Calculated properties

When La5Te4 (I4/m) is calculated with r2SCAN, the cell volume V is 660.1 Å³, the number of atoms in the cell is 18 and the volume per atom is 36.67 Å³.
We ran LDA on In2AlAs3 (I-4m2) and found that its conventional cell volume (Z = 2) is 311.8 Å³.
When TaMn (Pm-3m) is calculated with MACE-MPA-0 (machine-learned potential), the unit cell volume is 28.68 Å³ and the number of formula units Z is 1.
When Au2SnBi (Cm) is calculated with PET-MAD-S 1.6 (machine-learned potential), the unit cell volume (Z = 8) is 774.7 Å³.
We ran SevenNet-l3i5 (machine-learned potential) on ordered Hf0.5Zr0.5SiO4 (Pmm2) and found that its unit-cell volume is 117.4 Å³, its number of atoms in the cell is 12 and its volume per atom is 9.781 Å³.
When Mo3Ir (Pm-3n) is calculated with r2SCAN, the volume of the unit cell is 122.6 Å³ and the number of formula units Z is 2.
We ran optB88-vdW on Ga2NP (P-6m2) and found that its volume of the conventional unit cell is 83.09 Å³ and its number of formula units Z is 1.
When LiNbO3-type ZnSnO3 is calculated with PBEsol, the unit cell volume (hexagonal axes, Z = 6) is 338.1 Å³ and the volume per atom is 11.27 Å³.
When SrAu5 (P6/mmm) is calculated with r²SCAN+rVV10, the cell volume V is 125.6 Å³ and the number of formula units Z is 1.
When PbGe3 (R3m) is calculated with LAK, the unit-cell volume (hexagonal axes) is 351.6 Å³ and the number of formula units Z is 3.
When MoRuSi (I4mm) is calculated with r²SCAN+D3(BJ)-ATM, the conventional cell volume is 80.33 Å³ and the number of atoms in the cell is 6.
When Ti3InC (Cmmm) is calculated with MACE-MPA-0 (machine-learned potential), the volume of the conventional unit cell (20 atoms) is 318.7 Å³.
When Ca3SiS (Imma) is calculated with HSE06, the volume of the unit cell is 569.0 Å³, the number of atoms in the cell is 20 and the volume per atom is 28.45 Å³.
We ran PBE on CoSO4 (Cmcm) and found that its volume of the unit cell is 278.6 Å³ and its number of formula units Z is 4.
We ran PBEsol on Nb5Cr4 (I4/mmm) and found that its volume of the unit cell (Z = 2) is 264.5 Å³ and its volume per atom is 14.69 Å³.
We ran rev-vdW-DF2 on CdAg2C2O6 (P-3) and found that its volume of the conventional unit cell is 145.3 Å³ and its number of formula units Z is 1.